DFT results

When LiSrP (P6_3/mmc) (start: r²SCAN) is calculated with GW (G0W0@r²SCAN), the computed band gap is 2.51 eV.
We ran r²SCAN+rVV10 on K2PdTe2 (Immm) and found that its computed band gap is 0.71 eV.